* tetragonal SrAu₅Zn (space group I4̄m2, no. 119): DFT (r2SCAN) volume of the conventional unit cell (Z = 2) 274.9 Å³
* Sc5Pb4 (space group C2/m): DFT-LDA volume of the conventional unit cell (Z = 2) 411.6 Å³
* hexagonal SrIn₂As₂ (space group P6₃/mmc, no. 194): revPBE volume of the conventional unit cell 301.7 Å³, number of atoms in the cell 10, volume per atom 30.17 Å³
* rhombohedral InGa₃As₄ (space group R3m, no. 160): DFT (PBEsol) volume of the conventional unit cell (hexagonal axes) 576.5 Å³, number of formula units Z 3, volume per atom 24.02 Å³
* tetragonal Ba₂SrAlO (space group P4/mmm, no. 123): DFT-LDA volume of the conventional unit cell (Z = 1) 143.4 Å³, volume per atom 28.69 Å³
* trigonal Mg₆Au₂Pd (space group P3̄m1, no. 164): r2SCAN+SOC volume of the conventional unit cell (Z = 1) 162.8 Å³
* rhombohedral lithium metavanadate (space group R3c, no. 161): DFT (r2SCAN) volume of the conventional unit cell (hexagonal axes, Z = 6) 282.9 Å³
* cubic lanthanum aluminum oxide: DFT (PBEsol) volume of the conventional unit cell 53.46 Å³, number of formula units Z 1
* Ti2Fe4SnSi (space group P4/mmm): DFT (r2SCAN) volume of the conventional unit cell (8 atoms) 98.72 Å³
* MgCo2B2 (space group I4/mmm): DFT (PBEsol) volume of the conventional unit cell (10 atoms) 95.55 Å³, volume per atom 9.555 Å³
* rhombohedral KTlPb₂Br₆ (space group R3, no. 146): DFT-LDA volume of the conventional unit cell (hexagonal axes) 1055 Å³, number of atoms in the cell 30
* tetragonal KInS₂ (space group I4̄2d, no. 122): HSEsol volume of the conventional unit cell (16 atoms) 450.9 Å³